DFT (r2SCAN) run on Ta3Pt (Pm-3n) finished: cell volume = 137.7 Å³, number of atoms in the cell = 8, volume per atom = 17.21 Å³
DFT-PBE run on PbSi2 (P3m1) finished: cell volume (12 atoms) = 315.2 Å³, volume per atom = 26.26 Å³
GFN1-xTB (tight binding) run on ordered Sn0.25Ge0.625Si0.125 (C2) finished: cell volume = 409.8 Å³, number of atoms in the cell = 16
TPSS run on Ag3Ir (Pm-3m) finished: cell volume = 64.97 Å³, number of atoms in the cell = 4
PET-MAD-S 1.6+D3(BJ) (machine-learned potential) run on rhombohedral Al4C3 finished: cell volume (hexagonal axes, 21 atoms) = 239.1 Å³, volume per atom = 11.39 Å³
SevenNet-l3i5 (machine-learned potential) run on AlInO3 (R3c) finished: cell volume (hexagonal axes) = 316.8 Å³, number of formula units Z = 6
r2SCAN+rVV10 run on RuTeSe (P213) finished: cell volume (Z = 4) = 237.4 Å³, volume per atom = 19.78 Å³
DFT (r2SCAN) run on wurtzite CdS finished: cell volume = 101.9 Å³, number of atoms in the cell = 4
PET-OMat-S (machine-learned potential) run on GdC (Fm-3m) finished: cell volume (Z = 4) = 135.4 Å³
PET-OMAD-S+D3(BJ) (machine-learned potential) run on Sr2SI2 (C2/m) finished: cell volume (10 atoms) = 335.2 Å³
rVV10 run on Ga2Al2Te5S (Cm) finished: cell volume = 587.3 Å³, number of formula units Z = 2
DFT-PBEsol run on HgS (P42/mnm) finished: cell volume = 214.9 Å³, number of atoms in the cell = 8, volume per atom = 26.86 Å³
vdW-DF2 run on Zn5Se4Te (Immm) finished: cell volume = 451.3 Å³, number of formula units Z = 2
revPBE run on ordered Cs0.5Na0.5F (R-3m) finished: cell volume (hexagonal axes) = 260.0 Å³, number of atoms in the cell = 12
PET-OMat-S (machine-learned potential) run on Hg2Ge (I41/amd) (remark: doubtful) finished: cell volume = 290.9 Å³, number of formula units Z = 4
SevenNet-0 (machine-learned potential) run on In2Ni (Fm-3m) finished: cell volume = 239.3 Å³, number of atoms in the cell = 12, volume per atom = 19.94 Å³
MACE-MPA-0 (machine-learned potential) run on Ni4Sr3BaSi4 (I4mm) finished: cell volume = 565.8 Å³, number of formula units Z = 2, volume per atom = 23.58 Å³
DFT-PBEsol run on WZrO4 (I41/amd) finished: cell volume = 246.3 Å³, number of formula units Z = 4, volume per atom = 10.26 Å³
DFT-PBE run on AlNi (P-6m2) finished: cell volume (2 atoms) = 25.15 Å³, volume per atom = 12.58 Å³
DFT (r2SCAN) run on CuIr (Pm-3m) finished: cell volume (Z = 1) = 25.76 Å³, volume per atom = 12.88 Å³
r2SCANh run on Cd2CaAsSb (P3m1) finished: cell volume = 132.2 Å³, number of formula units Z = 1
DFT (r2SCAN) run on Ti4Co2AuIn4 (P2/m) finished: cell volume = 192.1 Å³, number of atoms in the cell = 11
MACE-MPA-0 (machine-learned potential) run on Cu5Pt (Cmmm) finished: cell volume (Z = 2) = 152.3 Å³, volume per atom = 12.70 Å³
revTPSS run on Al2Fe5Mo (R-3m) finished: cell volume (hexagonal axes, Z = 3) = 277.7 Å³, volume per atom = 11.57 Å³
DFT-PBEsol run on SnCa4Te5 (I4/mmm) finished: cell volume = 625.2 Å³, number of formula units Z = 2, volume per atom = 31.26 Å³
DFT-PBEsol run on Cu (Fm-3m) finished: cell volume = 45.81 Å³, number of atoms in the cell = 4
r2SCAN+U run on Ho3CeK4O8 (R-3m) finished: cell volume (hexagonal axes, Z = 3) = 782.9 Å³, volume per atom = 16.31 Å³
DFT (r2SCAN) run on TlSe-type InKS2 finished: cell volume (16 atoms) = 409.6 Å³
DFT-PBEsol run on B2 AuMg (Pm-3m) finished: cell volume = 34.97 Å³, number of atoms in the cell = 2
revPBE run on In4CuPd (I422) finished: cell volume (12 atoms) = 259.6 Å³
r2SCAN+rVV10 run on BeZn3Se4 (I-42m) finished: cell volume (16 atoms) = 336.0 Å³
r2SCAN+U run on Fe2SrO5 (Pm) finished: cell volume (Z = 1) = 97.28 Å³, volume per atom = 12.16 Å³